LaYNi₂Ga₂ in P3̄m1, #164 by DFT-r2SCAN -> EFG tensor eigenvalue Vzz for La -10.7 ×10²¹ V/m², lanthanum electric field gradient (EFG) asymmetry parameter 0.00, abs(CQ) for La 53.5 MHz, maximum lanthanum nuclear quadrupole resonance (NQR) frequency 11.5 MHz, EFG tensor eigenvalue Vzz for Y -2.18 ×10²¹ V/m², yttrium electric field gradient (EFG) asymmetry parameter 0.00
Pd₅AgGe₂ in Immm, #71 by DFT-r2SCAN -> interband contribution to ε2 at 3 eV 11, interband contribution to ε2 at 5 eV 6.4
Nb₄Mn₂In₅ in P2/m, #10 by DFT-r2SCAN -> EFG tensor eigenvalue Vzz for Mn -3.88 ×10²¹ V/m², manganese electric field gradient (EFG) asymmetry parameter 0.56, abs(CQ) for Mn 31.0 MHz, maximum manganese nuclear quadrupole resonance (NQR) frequency 8.82 MHz
Cd₃(CO₃)(SeO₃)(OH)₂ in Pnma, #62 by r2SCAN+rVV10 -> EFG tensor eigenvalue Vzz for H 4.36 ×10²¹ V/m², hydrogen electric field gradient (EFG) asymmetry parameter 0.01, abs(CQ) for H 0.302 MHz, maximum hydrogen nuclear quadrupole resonance (NQR) frequency 0.227 MHz, EFG tensor eigenvalue Vzz for C 3.02 ×10²¹ V/m², carbon electric field gradient (EFG) asymmetry parameter 0.12
Cr₂RhIr in Cmmm, #65 by DFT-r2SCAN -> mean Bader basin volume V_Bader of Cr 9.9 Å3, mean Bader basin volume V_Bader of Rh 16.3 Å3, mean Bader basin volume V_Bader of Ir 18.3 Å3
Cu₄In₃AlSe₈ in P1, #1 by DFT-r2SCAN -> 45 component of the elastic stiffness tensor in Voigt notation -0.1 GPa, 46 component of the elastic stiffness tensor in Voigt notation 0.0 GPa, 56 component of the elastic stiffness tensor in Voigt notation -0.3 GPa
LaSbTe in P4/nmm, #129 by PBEsol + spin-orbit coupling -> superconducting gap Δ 0.020 meV, London penetration depth λL 54 nm, coherence length in the superconducting state 6500 nm, electronic specific heat coefficient γ including electron-phonon enhancement 2.7 mJ/(K² mol of formula units), DOS at EF summed over both spin channels 0.27 per eV per atom, plasma frequency 4.3 eV
Sc₂VAsO₈ in I4̄, #82 by CHGNet 0.3.0 (machine-learned potential) -> minimum optical phonon frequency ω_min at the Γ point (imaginary modes negative) 144.0 cm-1
Rb₂Sn₄O₇ in P1̄, #2, 119Sn Mössbauer spectrum by DFT-r2SCAN -> ⟨δ⟩ relative to CaSnO₃ or SnO₂ 1.44 mm/s
In₂Ti₂O₇ in C2/m, #12, Hᵢ center, in the growth limit that most favours this defect by r2SCAN with HSE06 band edges -> formation energy at the VBM for charge state +1 -2.34 eV, formation energy at the VBM for charge state 0 1.62 eV, formation energy at the VBM for charge state -1 6.11 eV
AcRh(BO₃)₂ in R3̄, #148 by DFT-r2SCAN -> calculated band gap 2.22 eV
Ga₂Al₃As₃Sb₂ in I4̄m2, #119 by DFT (LDA) -> hole effective mass mh* harmonically averaged over directions 0.131 m₀
La₂BCl in R3̄m, #166 by HSE03+SOC -> DOS within ~0.2 eV of EF 0.696 states/eV per atom, Fermi-surface average of vF 1.488 10⁵ m/s
HfTaNbC₃ in P3̄m1, #164 by DFT-r2SCAN -> DOS within ~0.4 eV of EF 0.291 states/eV per atom
InAlO₃ in P6₃/mmc, #194, (101̄1)-oriented surface, half a plane of In termination above 2 O by DFT-r2SCAN -> surface energy 1.54 J m-2
HfTiP in P4/nmm, #129 by GAM -> DOS within ~0.4 eV of EF 0.524 states/eV per atom
Tl2MgSnTe4 in I-42m, temperature: 300 by Boltzmann equation in r2SCAN+rVV10 -> direction-averaged lattice thermal conductivity κL at room temperature from dispersion-corrected r2SCAN 0.37 W/(m K), lowest principal lattice thermal conductivity at room temperature from the phonon Boltzmann equation with r2SCAN force constants 0.27 W/(m K), κL,max/κL,min at room temperature (r2SCAN, BTE) 2.16, average relative linewidth ⟨Γ/ω⟩ at room temperature from the r2SCAN phonon Boltzmann equation 7.36 %, wave-like tunneling fraction of the lattice thermal conductivity at room temperature from the Boltzmann transport equation with r2SCAN 19.43 %
RaSr₂Sb₂ in P3̄m1, #164 by r2SCAN+rVV10 -> convex hull distance ΔE_hull 0.0 meV per atom, crystal binding energy relative to isolated atoms 3.46 eV/atom, crystal density 4.89 g cm⁻³, E_form (SOC) -1.226 eV/atom
InAlN2 in R3m by AM05 -> mean atomic volume 12.9 Å³/atom
Mn₃Rh₂Se₈ in C2/m, #12 by DFT-r2SCAN -> bulk modulus B0 44 GPa
RbCu₂I₃ in Cmcm, #63 by r2SCAN+rVV10 -> 11 component of the elastic stiffness tensor in Voigt notation 28.0 GPa, 12 component of the elastic stiffness tensor in Voigt notation 11.3 GPa, 13 component of the elastic stiffness tensor in Voigt notation 20.0 GPa, 22 component of the elastic stiffness tensor in Voigt notation 18.0 GPa, 23 component of the elastic stiffness tensor in Voigt notation 15.0 GPa, 33 component of the elastic stiffness tensor in Voigt notation 34.8 GPa
Ta6MnFe5 in Immm by DFT-r2SCAN -> mean atomic volume 14.3 Å³/atom
hexagonal Sb2Te in P-3m1 by OFR2 -> DOS within ~0.2 eV of EF 0.068 states/eV per atom
Zr3NbC4 in Pm-3m by DFT-r2SCAN -> crystal density 6.85 g cm⁻³, formation energy ΔEcp relative to the most competing phases 17 meV per atom, crystal binding energy relative to isolated atoms 7.66 eV/atom, DOS at the Fermi level 0.22 per eV per atom
HfZrMo₂N₄ in P3m1, #156 by r2SCAN+D3(BJ) (remark: doubtful: it includes the strain energy of another functional's geometry) -> formation energy from the elements -0.92 eV/atom
Mg₂Pt₂In in Immm, #71 by DFT-r2SCAN -> per-atom electron population of the occupied Pt(5d) states 9.2, occupied Pt 5d band centre relative to EF -3.51 eV, per-atom electron population of the occupied In(5s) states 1.4, occupied In 5s band centre relative to EF -6.25 eV, per-atom electron population of the occupied In(5p) states 2.7, occupied In 5p band centre relative to EF -3.63 eV
Ir₃B₂ in Fdd2, #43 by Eliashberg theory (on r2SCAN's linear response, with PBEsol's spin-orbit correction) -> coherence length ξ of the defect-free superconductor from r2SCAN, with any correction for spin-orbit interaction 125 nm, r2SCAN λ⟨ω²⟩ with spin-orbit correction where applied 434 meV², logarithmic average phonon frequency ω_log in r2SCAN, including any spin-orbit correction 16.9 meV
AgScP₂Se₆ in P3̄1c, #163 by r2SCAN+rVV10 -> EFG tensor eigenvalue Vzz for P 0.052 ×10²¹ V/m², phosphorus electric field gradient (EFG) asymmetry parameter 0.00, EFG tensor eigenvalue Vzz for Se 43.9 ×10²¹ V/m², selenium electric field gradient (EFG) asymmetry parameter 0.07
BaCuFeF7 in C2 by r2SCAN+U -> first-order pressure coefficient of the electronic gap 1.5 meV/GPa, calculated band gap volume deformation potential -0.10 eV, calculated rate of change of the minimum vertical gap with the natural logarithm of volume -0.10 eV, volume scaling exponent of the magnetic moment -0.01, bulk modulus under hydrostatic loading 66.0 GPa
RbTlFe₂Br₈ in P1̄, #2 by r2SCAN+U+rVV10 -> calculated direct band gap 2.19 eV, calculated Eg (with SOC) 2.12 eV
Hf₂Zr₃TaN₆ in C2/m, #12 by DFT-r2SCAN -> abs(CQ) for Ta 84.7 MHz, maximum tantalum nuclear quadrupole resonance (NQR) frequency 17.1 MHz
rubidium iodate (RbIO₃) in Pmn2₁, #31 by DFT-HSE06 -> optical absorption threshold at 10 per micron 3.980 eV, reflectivity at 589 nm 12.40 %, refractive index n (λ = 589 nm) 2.087, extinction coefficient at 589 nm 0.000, refractive index n (λ = 193 nm) 1.912, extinction coefficient at 193 nm 0.869